Simulation summary

Calculations on Ca2Os2Si2B in No. 139 with r2SCAN yield a magnetic moment of 0.00 μB per formula unit.
Calculations on Hf2MnVPt4 in No. 65 with PBEsol (remark: doubtful; another spin order may be lower) yield a magnetic moment of 1.94 μB per formula unit.
With r²SCAN+rVV10, we obtain for Ag2SiTe3 in No. 44 a magnetic moment of 0.00 μB per formula unit.
Calculations on UAm6O12 in R-3 with r2SCAN yield a magnetic moment of 36.00 μB per formula unit.
With r²SCAN+rVV10, we obtain for CsFeZrSe3 in No. 63 a magnetic moment of 3.0 μB per formula unit.
Calculations on BiHgO2Br in No. 15 with r²SCAN+D4 yield a magnetic moment of 0.00 μB per formula unit.
With r2SCAN, we obtain for CuTaO3 in No. 12 a magnetic moment of 0.00 μB per formula unit.
With revTPSS, we obtain for V6IrSi in No. 200 a magnetic moment of 0.00 μB per formula unit.